ordered NaInSe₀.₅S₁.₅ (C2, No. 5) by r2SCAN+rVV10 -> bulk modulus 28 GPa
BiNbO₆Ti (P1, No. 1) by DFT (r2SCAN) -> bulk modulus 118 GPa
Ca₂PdPt (P4/mmm, No. 123) by HSE12s -> bulk modulus 63 GPa
C₁₂H₁₆CaK₂N₁₂O₁₆ (C2/m, No. 12) by r2SCAN+rVV10 -> bulk modulus 31 GPa
ZrNbW (Imma) by DFT (r2SCAN) -> bulk modulus 181 GPa
Ta2Mo2O11 (R-3m) by r2SCAN+rVV10 -> bulk modulus 55 GPa
GaAl4P5 (I-4m2) by DFT-PBEsol -> bulk modulus 87 GPa
Ba₄Ga₅InSr (P6̄m2, No. 187) by DFT (r2SCAN) -> bulk modulus 27 GPa
AlAs₃Ca₃ (Pnma, No. 62) by DFT (r2SCAN) -> bulk modulus 50 GPa
SrIn4Bi2 (C2/m) by DFT-PBEsol -> bulk modulus 41 GPa
Fe₈GaZr₃ (R3m, No. 160) by DFT (r2SCAN) -> bulk modulus 141 GPa
Hf₂N₂S (P6₃/mmc, No. 194) by PET-MAD-S 1.6 (machine-learned potential) -> bulk modulus 169 GPa